Computed values

compound & space group & method & remark & result \\
\hline
MgCd$_{2}$WN$_{4}$ & I$\bar{4}$2m & PET-MAD-S 1.6 (machine-learned potential) & - & volume of the unit cell (Z = 2) 232.0 Å³ \\
CuAlSbCl & Pmm2 & HSE & - & volume of the unit cell (Z = 1) 103.3 Å³; volume per atom 25.82 Å³ \\
fcc lithium metal & - & GGA-PBE & - & volume of the unit cell 83.14 Å³; number of atoms in the cell 4 \\
Ba3U2VO9 & P-3m1 & r²SCAN+U & - & volume of the unit cell (15 atoms) 235.7 Å³ \\
Sc$_{4}$RhCo$_{2}$Cd & R$\bar{3}$m & HSE & doubtful & volume of the unit cell (hexagonal axes) 436.4 Å³; number of formula units Z 3 \\
CaTaSbO$_{6}$ & F$\bar{4}$3m & GGA-PBE & - & volume of the unit cell 500.4 Å³; number of atoms in the cell 36; volume per atom 13.90 Å³ \\
Sr4Mg3 & I4/mmm & r²SCAN & - & volume of the unit cell (Z = 2) 562.8 Å³ \\
NaBiF6 & R-3 & HSEsol & - & volume of the unit cell (hexagonal axes) 425.0 Å³; number of atoms in the cell 24 \\
Ga$_{3}$AsSb$_{2}$ & I$\bar{4}$m2 & PET-OMat-S (machine-learned potential) & - & volume of the unit cell (Z = 2) 334.7 Å³ \\
NpAu$_{2}$In & Fm$\bar{3}$m & r²SCAN & - & volume of the unit cell 353.6 Å³; number of formula units Z 4; volume per atom 22.10 Å³ \\
NiSiO$_{3}$ (nickel metasilicate) & R$\bar{3}$ & MACE-MPA-0 (machine-learned potential) & - & volume of the unit cell (hexagonal axes, 30 atoms) 272.0 Å³ \\
MnCo$_{2}$Zn$_{2}$ & R$\bar{3}$m & r²SCAN & - & volume of the unit cell (hexagonal axes) 183.6 Å³; number of formula units Z 3; volume per atom 12.24 Å³ \\
BaBi$_{2}$O$_{4}$ & C2/m & MACE-MPA-0+D3(BJ) (machine-learned potential) & - & volume of the unit cell 549.1 Å³; number of formula units Z 4; volume per atom 19.61 Å³ \\
Zn$_{2}$SSe & Pmn2$_{1}$ & HSEsol & - & volume of the unit cell 165.8 Å³; number of formula units Z 2 \\
PbHfS$_{3}$ & Pnma & HSEsol & - & volume of the unit cell 448.0 Å³; number of atoms in the cell 20 \\
Ba$_{3}$Sr$_{2}$Ti$_{5}$O$_{15}$ & C2/m & r²SCAN0 & - & volume of the unit cell 608.0 Å³; number of formula units Z 2 \\
Hf4SnPbAs6 & I-42m & LDA & - & volume of the unit cell (24 atoms) 469.8 Å³ \\
ordered Ge$_{0.25}$Si$_{0.75}$O$_{2}$ & C2/m & MACE-MPA-0 (machine-learned potential) & - & volume of the unit cell (24 atoms) 203.7 Å³; volume per atom 8.487 Å³ \\
Cs$_{2}$CrO$_{4}$ (caesium chromate) & Cmc2$_{1}$ & r²SCAN & - & volume of the unit cell 605.4 Å³; number of formula units Z 4 \\
MgMnF6 & P-31c & r²SCAN+U & - & volume of the unit cell (Z = 2) 180.5 Å³ \\
Cd$_{3}$Zn$_{3}$S$_{2}$Se$_{4}$ & Cm & GGA-PBEsol & - & volume of the unit cell 576.2 Å³; number of formula units Z 2 \\
KAs$_{4}$O$_{6}$I & P6/mmm & GGA-PBEsol & - & volume of the unit cell 221.8 Å³; number of atoms in the cell 12 \\
Hf$_{2}$CN & P4/mmm & PET-OMAD-S (machine-learned potential) & - & volume of the unit cell (4 atoms) 47.15 Å³ \\
MgCdVO$_{4}$ & Cm & HSE & - & volume of the unit cell 171.3 Å³; number of formula units Z 2 \\
MgCd$_{3}$O$_{4}$ & P$\bar{4}$3m & HSE & - & volume of the unit cell 120.6 Å³; number of formula units Z 1 \\
Cs$_{2}$GaBSe$_{4}$ & C2 & r²SCAN+rVV10 & - & volume of the unit cell (Z = 2) 499.4 Å³ \\
half-Heusler yttrium platinum bismuthide & - & LDA & - & volume of the unit cell 287.9 Å³; number of atoms in the cell 12 \\
Nb$_{3}$S$_{4}$ & P6$_{3}$/m & r²SCAN & - & volume of the unit cell 272.9 Å³; number of formula units Z 2 \\
RbFeZnAs$_{2}$ & I$\bar{4}$m2 & r²SCAN & - & volume of the unit cell 238.4 Å³; number of formula units Z 2 \\
Y$_{5}$Se$_{3}$ & Pnma & r²SCAN & - & volume of the unit cell (32 atoms) 778.6 Å³ \\
ScAlSi$_{2}$O$_{7}$ & C2 & r²SCAN+rVV10 & - & volume of the unit cell 227.9 Å³; number of formula units Z 2; volume per atom 10.36 Å³ \\
IrPdCuGa & F-43m & PET-OMAD-S (machine-learned potential) & - & volume of the unit cell 212.7 Å³; number of atoms in the cell 16 \\